Calculated properties

## K2AgF6 (space group C2/m)
DFT (r2SCAN) results
volume: 14.9 Å^3/atom

## Al4 As5 B1 (space group I-4)
HSEsol results
computed band gap: 1.78 eV

## Fe2 Ir1 Ru1 (space group I4/mmm)
DFT (r2SCAN) results
magnetization M: 0.00 Bohr magnetons per atom

## Ca1 Ga2 N2 (space group P6_3/mmc)
hybrid DFT (HSE06) results
enthalpy of formation: -0.64 eV per atom

## Ca2 Nb1 O6 Sc1 (space group P2_1/c)
DD-r2SCANH with spin-orbit coupling results
offset of the lowest direct gap above the band gap computed with DD-r²SCANH: 0.00 eV

## double perovskite lead manganese tungstate (space group Pnma)
r2SCAN+U results
volume: 13.8 Å^3/atom

## Mg1 Ni1 O2 (space group C2/m), transition: Curie
r2SCAN fit to orders results
Curie–Weiss temperature ΘCW from exchange parameters fitted to magnetic orderings: -248 K

## Na4SiSe3S (space group P21)
DFT-PBE results
enthalpy of formation: -0.99 eV per atom